First-principles data

At the the study of a defect (r2SCAN+rVV10, against HSE06's band edges) level, interstitial H (H_i) in KIn3S4 (potassium indium sulfide) in I422 shows a defect's formation energy in mid-gap, under the growth that favours it of 1.64 eV.

According to the study of a defect (r2SCAN, against HSE06's band edges), a Tl substitutional on Pb (Tl_Pb) in Pb3Ta2Nb2O13 (lead tantalum niobium oxide) in Pmma has a defect's formation energy in mid-gap, under the growth that favours it of -0.03 eV and a defect's classical barrier to capture of 0.31 eV.

At the the study of a defect (r2SCAN+rVV10, against HSE06's band edges) level, an In substitutional on Sn (In_Sn) in ThSnBr6 (thorium tin bromide) in P-6 shows a defect's formation energy in mid-gap, under the growth that favours it of 0.37 eV and a defect's classical barrier to capture of 0.45 eV.

According to the study of a defect (r2SCAN, against HSE06's band edges), a C substitutional on N (C_N) in Li5SiN3 in C2221 has a defect's formation energy in mid-gap, under the growth that favours it of 1.34 eV.